{"compound": "rhombohedral ordered Mg0.2Cd0.4Zn0.4O", "space_group": "R3m, no. 160", "system": "under biaxial strain of +2% in the (10-10) plane", "method": "HSE06", "lowest optical phonon at the zone centre (negative if imaginary) [cm⁻¹]": 38.50}
{"compound": "tetragonal Mg3Zn3S4Se2", "space_group": "P4mm, no. 99", "method": "PBEsol", "lowest optical phonon at the zone centre (negative if imaginary) [cm⁻¹]": -85.94}
{"compound": "trigonal CrTiSi3C5", "space_group": "P3m1, no. 156", "system": "under biaxial strain of +0.5% in the (0001) plane", "method": "CHGNet 0.3.0 (machine-learned potential)", "lowest optical phonon at the zone centre (negative if imaginary) [cm⁻¹]": 14.35}
{"compound": "4H-ZnS", "space_group": "P63mc", "system": "+2.4% uniaxial strain along [11-20]", "method": "PBEsol", "lowest optical phonon at the zone centre (negative if imaginary) [cm⁻¹]": 54.59, "mean lattice thermal conductivity at 300 K [W/(m K)]": 30.45, "lattice thermal conductivity across the c axis at 300 K [W/(m K)]": 30.95, "lattice thermal conductivity along the c axis at 300 K [W/(m K)]": 29.43, "mean lattice thermal conductivity at 300 K with a single isotope of each element [W/(m K)]": 33.61, "experiment": "unstrained ZnS (phase not stated): thermal conductivity = 0.27 W/(cm K) (300 K, pulse method), thermal conductivity = 27 W/(m K) (grade ZnS(m)); unstrained ZnS (wurtzite, P63mc): thermal conductivity = 27 W/(m K) (in the basal plane)"}
{"compound": "rhombohedral PdCu2Sn4", "space_group": "R-3m, no. 166", "method": "HSE06", "lowest optical phonon at the zone centre (negative if imaginary) [cm⁻¹]": 56.18}
{"compound": "tetragonal ordered W0.5Mo0.5Pt2", "space_group": "P4/mmm, no. 123", "method": "SevenNet-l3i5 (machine-learned potential)", "lowest optical phonon at the zone centre (negative if imaginary) [cm⁻¹]": 42.07}
{"compound": "tetragonal BaZrN2", "space_group": "I-42d, no. 122", "method": "PET-MAD-S 1.6 (machine-learned potential)", "lowest optical phonon at the zone centre (negative if imaginary) [cm⁻¹]": 102.0}
{"compound": "BaSr3Zn2", "space_group": "P4mm", "method": "PET-OMat-S (machine-learned potential)", "lowest optical phonon at the zone centre (negative if imaginary) [cm⁻¹]": 29.36}
{"compound": "GeSi3", "space_group": "P2/m", "system": "-1.5% biaxial strain in the (010) plane, other dimensions held", "method": "PBEsol", "lowest optical phonon at the zone centre (negative if imaginary) [cm⁻¹]": 65.01}
{"compound": "tetragonal Ba4Hg", "space_group": "I4/m, no. 87", "system": "same cell size and shape as Ba4Zn", "method": "PBEsol", "lowest optical phonon at the zone centre (negative if imaginary) [cm⁻¹]": 47.44}
{"compound": "orthorhombic SnO", "space_group": "Pmn21, no. 31", "method": "r2SCAN+rVV10", "lowest optical phonon at the zone centre (negative if imaginary) [cm⁻¹]": 103.2}
{"compound": "trigonal NaCrTe2", "space_group": "P-3m1, no. 164", "method": "PBEsol", "lowest optical phonon at the zone centre (negative if imaginary) [cm⁻¹]": 109.3}
{"compound": "orthorhombic Ca2CdS3", "space_group": "Immm, no. 71", "method": "r²SCAN", "lowest optical phonon at the zone centre (negative if imaginary) [cm⁻¹]": -108.7}
{"compound": "AgSn2", "space_group": "Fm-3m", "system": "on the lattice of CuSn2", "method": "LDA", "lowest optical phonon at the zone centre (negative if imaginary) [cm⁻¹]": 137.5}
{"compound": "monoclinic Sn2PtS3Se3", "space_group": "Cm, no. 8", "system": "pressurized to 3 GPa", "method": "rVV10", "lowest optical phonon at the zone centre (negative if imaginary) [cm⁻¹]": 58.16}
{"compound": "cubic NaCaAlH6", "space_group": "F-43m, no. 216", "method": "r²SCAN", "lowest optical phonon at the zone centre (negative if imaginary) [cm⁻¹]": -335.9, "mean electronic relative permittivity": 3.806, "long-wavelength refractive index (mean over directions)": 1.951, "birefringence (extraordinary less ordinary index)": 0.000}